Computed values

r²SCAN predicts that RbTa8B2Te8 (space group P4/m) has a net spin moment of 0.00 μB per atom.
r²SCAN predicts that GaSiY2 (space group P21/m, #11) has a net spin moment of 0.00 μB per atom.